BiO6Pb2Ta in P4/mmm by DFT (r2SCAN) → unit-cell volume (Z = 1) 152.6 Å³, volume per atom 15.26 Å³
In2AlGaS4 in C2 by DFT (PBEsol) → unit-cell volume 412.8 Å³, number of formula units Z 2, volume per atom 25.80 Å³
BaFeS5Sm2 in I4/mcm by DFT (PBE) → unit-cell volume 820.1 Å³, number of formula units Z 4
CaC2-type C2Lu by vdW-DF2 → unit-cell volume 82.68 Å³, number of formula units Z 2, volume per atom 13.78 Å³